First-principles data

Within DFT (PBEsol), LaPtGe2Si in I4mm, tetragonal is found to have a cell volume of 191.6 Å³ and a number of atoms in the cell of 10.
Within BEEF-vdW, ordered In0.75Al0.25P in Pm, monoclinic is found to have a unit-cell volume of 200.6 Å³, a number of atoms in the cell of 8 and a volume per atom of 25.08 Å³.
Ca2Rh4ZnSn3 in P-4m2, tetragonal was studied in r2SCAN meta-GGA, where its conventional cell volume equals 204.9 Å³, its number of formula units Z equals 1 and its volume per atom equals 20.49 Å³.
Within PET-OMat-S (machine-learned potential), Ir2ZnB2 in I4/mmm, tetragonal is found to have a volume of the conventional unit cell (10 atoms) of 113.9 Å³ and a volume per atom of 11.39 Å³.
Within DFT (PBEsol), La8O4Se7S in P1, triclinic is found to have a unit-cell volume (20 atoms) of 471.0 Å³ and a volume per atom of 23.55 Å³.
KCu4S3 in P4/mmm was studied in PET-OMat-S (machine-learned potential), where its volume of the conventional unit cell (8 atoms) equals 140.7 Å³ and its volume per atom equals 17.59 Å³.
Within HSE06 hybrid DFT, Ta2NbSi2 in P4/mbm, tetragonal is found to have a volume of the unit cell (Z = 2) of 156.5 Å³.
NbPd4Pt2 in P1 was studied in r2SCAN meta-GGA, where its unit cell volume (Z = 2) equals 215.7 Å³ and its volume per atom equals 15.41 Å³.
Within PBE+U, Ag2CoGeO4 in Pc, monoclinic is found to have a unit-cell volume of 229.1 Å³, a number of atoms in the cell of 16 and a volume per atom of 14.32 Å³.
CdY4Zn2Al in R-3m, rhombohedral was studied in r2SCAN meta-GGA, where its cell volume (hexagonal axes, 24 atoms) equals 571.5 Å³.
Within r2SCAN meta-GGA, Ac2HgO2 in I4/mmm, tetragonal is found to have a cell volume of 249.1 Å³ and a number of formula units Z of 2.
Within r2SCAN meta-GGA, MgCo2Be8Si in R3m, rhombohedral is found to have a unit cell volume (hexagonal axes, 36 atoms) of 316.4 Å³ and a volume per atom of 8.790 Å³.
Sr2MnCoO6 in Fm-3m was studied in DFT (PBE), where its cell volume equals 457.9 Å³ and its number of formula units Z equals 4.
ZrTaC in C2/m, monoclinic was studied in r2SCAN meta-GGA, where its unit cell volume (Z = 4) equals 184.4 Å³.
Tl2Hg3Te4 in C2/c was studied in HSE06+D3, where its unit cell volume (36 atoms) equals 1092 Å³.
CrNiAs in P-62m, hexagonal was studied in revPBE, where its unit cell volume (Z = 3) equals 127.7 Å³ and its volume per atom equals 14.19 Å³.
BaIn2TeSe3 in C2, monoclinic was studied in r2SCAN meta-GGA, where its cell volume V equals 470.9 Å³ and its number of formula units Z equals 2.
Within SevenNet-0+D3(BJ) (machine-learned potential), BiScAl2O6 in P21/c, monoclinic is found to have a unit cell volume of 239.6 Å³ and a number of formula units Z of 2.
LiIn2BiS2 in I-4m2, tetragonal was studied in vdW-DF-cx, where its unit-cell volume (12 atoms) equals 330.1 Å³.
Within PBE+D4, KLi6BiO6 in R-3m, rhombohedral is found to have a volume of the conventional unit cell (hexagonal axes, 42 atoms) of 463.0 Å³.
TaW2MoSe8 in P3m1, trigonal was studied in PBE+D3(BJ), where its unit cell volume (12 atoms) equals 242.3 Å³.
Within MS-B86bl, LiYAuTl in F-43m, cubic is found to have a volume of the unit cell of 323.8 Å³, a number of formula units Z of 4 and a volume per atom of 20.24 Å³.
MgCdZn4Te6 in P3m1, trigonal was studied in PET-OMAD-S (machine-learned potential), where its cell volume V equals 358.6 Å³ and its number of formula units Z equals 1.
Within DFT (PBEsol), ZnWF6 in P312, trigonal is found to have a unit-cell volume (8 atoms) of 100.2 Å³.